First-principles data

Compound	Symmetry	Functional	Remark	Result
Zr3C2Te	P63/mmc	r2SCAN+rVV10	-	unit-cell volume 195.5 Å³; number of formula units Z 2
Fe4SnSe3S2	I4/mmm	r2SCAN+rVV10	-	unit-cell volume 424.0 Å³; number of formula units Z 2
CdGeN2	I-4m2	PET-OMat-S (machine-learned potential)	-	unit-cell volume (8 atoms) 171.8 Å³
In$_3$AlP$_3$Sb	Pmm2, No. 25	r2SCAN0	-	unit-cell volume 207.9 Å³; number of atoms in the cell 8
Hf5HgF2	P3m1	r2SCAN+rVV10	-	unit-cell volume 149.4 Å³; number of atoms in the cell 8; volume per atom 18.67 Å³
MgZnTe$_2$	P3m1, No. 156	MACE-MPA-0 (machine-learned potential)	-	unit-cell volume 257.8 Å³; number of formula units Z 2
CaIn$_2$Ge$_2$	I4/mmm, No. 139	r²SCAN	-	unit-cell volume 245.9 Å³; number of formula units Z 2
InAlO$_3$	R32, No. 155	SevenNet-0 (machine-learned potential)	-	unit-cell volume (hexagonal axes) 327.4 Å³; number of atoms in the cell 30; volume per atom 10.91 Å³
Cr4Zn2CS	P-3m1	r²SCAN	not the ground state; doubtful: it relaxed to a cell whose proportions differ from the given one's by over 8%	unit-cell volume 105.6 Å³; number of atoms in the cell 8
FeGaSb$_2$O$_8$	Pmmm, No. 47	r2SCAN+U	-	unit-cell volume 131.4 Å³; number of atoms in the cell 12
BaHfSb$_2$	R$\bar{3}$m, No. 166	HSE06	-	unit-cell volume (hexagonal axes) 385.4 Å³; number of formula units Z 3
TiTeI2	C2/m	HSE06	-	unit-cell volume (16 atoms) 616.3 Å³
ZrMnFe	Amm2, No. 38	r²SCAN	-	unit-cell volume (24 atoms) 375.1 Å³
Y$_2$HfNiCu$_2$Al$_3$	Amm2, No. 38	SevenNet-l3i5 (machine-learned potential)	-	unit-cell volume (Z = 2) 320.4 Å³
GeBiAsTe$_4$	I$\bar{4}$m2, No. 119	PBEsol	-	unit-cell volume 413.7 Å³; number of atoms in the cell 14; volume per atom 29.55 Å³
PbZnSe2	Pmmn	vdW-DF3-opt2	-	unit-cell volume (Z = 2) 214.9 Å³; volume per atom 26.86 Å³
Ti$_4$C$_3$Bi	R$\bar{3}$m, No. 166	r²SCAN	-	unit-cell volume (hexagonal axes, 24 atoms) 314.6 Å³
Hf2SiGeO8	Immm	PBEsol	-	unit-cell volume 252.0 Å³; number of atoms in the cell 24
GeSn2S3Se3	P3m1	rev-vdW-DF2	-	unit-cell volume (9 atoms) 212.1 Å³; volume per atom 23.57 Å³
CsNa2LaI6	R3	r²SCAN	-	unit-cell volume (hexagonal axes, Z = 3) 1372 Å³
smithsonite (ZnCO3)	R-3c	B3LYP	-	unit-cell volume (hexagonal axes) 291.6 Å³; number of atoms in the cell 30; volume per atom 9.720 Å³
rhombohedral GdOF	-	r²SCAN	-	unit-cell volume (hexagonal axes) 248.8 Å³; number of atoms in the cell 18
B20 NiSi	-	PET-OMat-S (machine-learned potential)	-	unit-cell volume 91.42 Å³; number of atoms in the cell 8
Li(CF4)3(PF6)	P-1	r2SCAN+rVV10	-	unit-cell volume 564.0 Å³; number of formula units Z 2; volume per atom 12.26 Å³